We ran r2SCAN meta-GGA on VPt2S6 in R-3 (no spin) (remark: doubtful: it includes the strain energy of another functional's geometry) and found that its energy difference E − EFM (reference initialized as FM) is 406.8 meV per V atom.